TiCr2AlC2 (P63/mmc), applied [11-20]–[0001] shear of +1.12% | GGA-PBEsol | mean distance to the nearest neighbour: 2.089 Å | shortest distance from Ti to its first shell of neighbours: 2.121 Å | longest distance from Ti to its first shell of neighbours: 2.132 Å
Cu3GeS4 (Pmn21) | r²SCAN | resistivity times mean free path along worst axis: 32.9 ×10⁻¹⁶ Ω m²
LiCuMgSnS4 (I-4) | HSE | net magnetic moment: 0.00 μB/atom
InPb (Fddd) | HSE | density of states within about 0.4 eV of the Fermi level: 0.441 states/eV per atom
CaFI on PtO2 | r2SCAN+rVV10 with HSE06 band edges | electron barrier from the lower sheet into the upper: 2.97 eV
CaAsP (C2) | r²SCAN | largest Pockels coefficient: 1.42 pm/V | largest n3r: 62.2 pm/V | largest n3r over the permittivity along the field: 3.44 pm/V
TiVN (P4/nmm) | r²SCAN | shear modulus: 140 GPa | Young's modulus: 351 GPa | Poisson ratio: 0.26 | density: 5.69 g/cm³ | hydrostatic bulk modulus: 242 GPa | universal anisotropy index: 0.04
Ba2PdPt3In4 (P-4m2) | r²SCAN | width of hyperbolic range: 0.00 eV | mean interband ε2 from 800 to 2500 nm: 33
Ir2P contact to Ga2AsSb(110) | r²SCAN | interface energy: 0.70 J/m²
CaPt4In (F-43m) | r²SCAN | permittivity at 633 nm (ε1): 4.4 | permittivity at 633 nm (ε2): 29
Ag(111)/TaB(101) (CrB type) interface | r2SCAN+rVV10 | work of separation: 2.41 J/m² | work of adhesion (at most twice the metal's surface energy): 2.41 J/m² | contact angle: 19 degrees | spacing: 2.06 Å
Ba2Ga3Al4Ge (P-4m2) | PET-MAD-S 1.6 (machine-learned potential) | shear modulus (Hill average): 32.95 GPa | Young's modulus (Hill average): 81.64 GPa | elastic constant C11: 80.64 GPa | elastic constant C12: 38.62 GPa | elastic constant C13: 34.25 GPa | elastic constant C33: 94.28 GPa
LaTaN2O (Fmm2) | GGA-PBEsol | lowest optical phonon at the zone centre (negative if imaginary): -33.22 cm⁻¹ | mean electronic relative permittivity: 10.45 | long-wavelength refractive index (mean over directions): 3.233
ReO2F3 (P21/c), (001) surface, ending in O over O and F | r2SCAN+rVV10 | surface energy: 0.16 J/m2
Ba3In2As4 (C2/c), at a temperature of 300 K | r2SCAN+rVV10 | median free path (heat carriers): 36 nm | median speed (heat carriers): 1.9 km/s | median lifetime (heat carriers): 17 ps
Ba3Sn2VO9 (C2/m) | r2SCAN+U | shear modulus: 103 GPa | Young's modulus: 255 GPa | Poisson ratio: 0.23 | density: 6.91 g/cm³ | hydrostatic bulk modulus: 160 GPa | universal anisotropy index: 0.02